Task: estimate the r2SCAN+U result for samarium cobalt manganese oxide (Sm2CoMnO6) (space group P21/c).
Answer: net moment without 4f moments 6 μB per formula unit and magnetisation without 4f moments 0.62 T

Q: What does r²SCAN give for TmFe2Si2 (space group I4/mmm)?
A: The net moment without 4f moments is 4.97 μB per formula unit, the magnetisation without 4f moments is 0.76 T and the spin polarisation at Fermi level percent without 4f moments is 7.

Task: estimate the r²SCAN result for ErFe6Ga6 intermetallic (space group Immm).
Answer: net moment without 4f moments 13.05 μB per formula unit, magnetisation without 4f moments 0.83 T and spin polarisation at Fermi level percent without 4f moments 50